First-principles data

Ru$_{5}$Ir intermetallic in No. 8 / r²SCAN / ΔE$_{hull}$ 6 meV per atom / E$_{coh}$ 6.47 eV atom⁻¹ / DOS at E$_{F}$ 0.76 per eV per atom / bare electronic specific heat coefficient γ 10.68 mJ/(mol K²) / crystal density 14.19 g/cm^3 / formation energy E$_{f}$ calculated with spin–orbit coupling (SOC) -0.034 eV atom⁻¹